Computed values

Hg2S7SeZn6 (P3m1) by DFT-PBEsol => unit-cell volume (16 atoms) 337.6 Å³
AgMg2Sc (F-43m) by DFT-r2SCAN => unit cell volume 321.0 Å³, number of atoms in the cell 16
Mg3(BO3)2 (Pnnm) by r2SCAN+D3 => volume of the unit cell (22 atoms) 201.5 Å³
EuSe2 (I4/mcm) by vdW-DF2 => unit cell volume 344.5 Å³, number of atoms in the cell 12, volume per atom 28.71 Å³
HgI3Na (C2/m) by DFT-r2SCAN => unit cell volume (Z = 4) 812.0 Å³
Ge7C (P-43m) by DFT-PBEsol => unit cell volume 158.6 Å³, number of formula units Z 1, volume per atom 19.83 Å³
Be26SbSe27 (F-43m) by DFT-r2SCAN => cell volume 3849 Å³, number of atoms in the cell 216
rock-salt KCl (Fm-3m) by PBE+D3(BJ) => unit-cell volume (8 atoms) 244.0 Å³